compound & space group & case & theory & remark & result \\
\hline
YCu2 & Imma & (001) surface, ending in 2 Cu over Y & r2SCAN & - & surface relaxation Δz of the outer Cu atoms (relative to the slab center, outward positive) -0.13 angstrom \\
Na5WO4N & Cmc21 & p-type conduction & r²SCAN + spin-orbit coupling & The holes are so heavy that they may hop rather than move in bands, which the calculation assumes & peak relaxation-time-normalized power factor at room temperature 6.6 ×10¹⁰ W/(m K² s); peak relaxation-time-normalized power factor at 600 K 8.4 ×10¹⁰ W/(m K² s); peak relaxation-time-normalized power factor at 900 K 9.4 ×10¹⁰ W/(m K² s) \\
Ti4NiAg & P4/mmm & - & r²SCAN+rVV10 & - & B0 136 GPa \\
SrLa2S2F4 & I4/mmm & +1% biaxial strain in the (001) plane, other dimensions held & PET-MAD-S 1.6 (machine-learned potential) & - & softest optical mode frequency at q = 0 (negative if unstable) 67.23 cm⁻¹ \\
amorphous Si57Al34B9 oxynitride with 25% N & - & - & r²SCAN+rVV10 & a learned potential made the glass & gravimetric density 2.668 g/cm^3; Young's modulus E 120.861 GPa; avg. CN of cations 3.983; average nearest-neighbor bond length 1.702 angstrom; energy of formation -2.454 eV per atom \\
monoclinic Ga2S3 & Cc & F on S's site, site 4a at 0.2 0.09 0.63, in the growth that favours it most & r²SCAN with HSE06 band edges & - & formation energy ΔEf with the Fermi level at the center of the bandgap 0.83 eV \\
Hf4FeCo3 & I4/mmm & - & r2SCAN & metallic, and in good metals electrons carry most of the heat & Pugh ratio (K/G) 1.83; longitudinal wave velocity 4.62 km/s; transverse elastic wave velocity vt 2.60 km/s; average elastic wave velocity vm 2.89 km/s; Debye temperature TD 343 K; minimum lattice thermal conductivity κ_min 0.87 W m-1 K-1 \\
Ca4Ga3Ge & Pmm2 & - & r2SCAN & - & density of states at the Fermi level 0.50 per eV per atom \\
YRuZn & Pnma & - & r2SCAN & - & real relative permittivity (n² − k²) at 633 nm -4.2; Im(ε) at 633 nm 28 \\
WFeRh2 & I4/mmm & - & r2SCAN & - & Im ε_inter at ħω = 0.5 eV 27; Im ε_inter at ħω = 0.75 eV 18; Im ε_inter at ħω = 1 eV 24; Im ε_inter at ħω = 1.25 eV 31; Im ε_inter at ħω = 1.5 eV 33; Im ε_inter at ħω = 2 eV 39 \\
SrAuAs & P-6m2 & +2.4% biaxial strain in the (0001) plane & v2-sregTM & - & DOS within ~0.2 eV of EF 0.040 states/eV per atom \\
PdPt2 (001) & I4/mmm & Pd termination above Pt & r2SCAN & - & workfunction 5.02 eV \\
Sc8RuPd5CuHg & P4/nmm & - & r2SCAN & - & E_f -0.74 eV per atom \\
Ga2Se2S & Cc & at 300 K & r2SCAN & - & ω at 50% κph accumulation 41 cm⁻¹; ω at 90% κph accumulation 77 cm⁻¹ \\
ZnAlBiTe & R3m & - & r2SCAN & - & volumetric mass density 5.848 g/cm^3; average nearest-neighbor distance 2.686 angstrom; lattice parameter along the a axis 4.421 angstrom; c 21.59 angstrom; mean Bi-site bond distance (CN = 4) 2.710 angstrom \\
Cs3Sr2Br2Cl5 & I4/mmm & - & r²SCAN+rVV10 & - & average Bader volume of Cs 41.8 Å³; average Bader volume of Sr 17.8 Å³; average Bader volume of Br 49.5 Å³; average Bader volume of Cl 36.3 Å³ \\
gadolinium monosilicide (GdSi) & Pnma & - & BLYP & - & E_f -0.66 eV per atom \\
Ti10Ga6N & P-31m & - & r2SCAN & - & wavenumber shift per unit pressure of the highest-lying mode 4.5 cm-1/GPa; Grüneisen parameter of the highest-frequency mode 1.25; min. Grüneisen γ (modes ≥ 50 cm-1) -0.1; bulk modulus of elasticity 133 GPa \\
monoclinic scandium oxyfluoride & - & - & r²SCAN0 & - & calculated direct gap Eg^dir 7.72 eV; volumetric mass density 3.92 g/cm^3 \\
CaGaSn & P63/mmc & conduction electrons & r²SCAN + spin-orbit coupling & The undoped crystal's own electrons and holes change the coefficient by 10 μV/K or more up to 10²¹ per cm³ at 300 K, up to 10²¹ at 600 K and up to 10²¹ at 900 K, and the second set's often at heavier doping and lower temperature too. Those values hang on the overlap, and on giving electrons and holes the same relaxation time. r2SCAN can close a real gap. HSE06 gives these bands no gap & S (900 K, doping 1e+18 cm⁻³) -36 μV/K; S (900 K, doping 1e+19 cm⁻³) -37 μV/K; S (900 K, doping 1e+20 cm⁻³) -40 μV/K; S (900 K, doping 1e+21 cm⁻³) -55 μV/K \\
Na4Ti5O12 & C2/m & - & r2SCAN & - & dE_g/dP -13.5 meV/GPa; calculated band gap volume deformation potential 1.15 eV; calculated dE_g^dir/d ln V 0.73 eV; bulk modulus −V(∂P/∂V) 85.0 GPa \\
Pr2Co2Al & C2/c & - & r2SCAN & - & Weiss constant θ without 4f-electron moments 224 K \\
CsAuCdSe2 & Cmme & +0.75% biaxial strain in the (001) plane & PBEsol & - & volume per atom 30.1 Å3/atom \\
Ta4Cr3 & Cmmm & Nb-for-Ta substitution (Nb_Ta) (15-fold site), 1 in 16 & r2SCAN & - & lattice parameter along the a axis 4.866 angstrom; unit cell dimension b 8.427 angstrom; c 5.241 angstrom; average distance from the dopant site to its 15 nearest neighbors 2.993 angstrom; lattice volume change on a per-atom basis 0.074 % \\